Calculations on intermetallic Sc2ZrPdPt2 [C2/c] with WC (remark: doubtful: it includes the strain energy of another functional's geometry) yield a formation enthalpy of -1.05 eV atom⁻¹.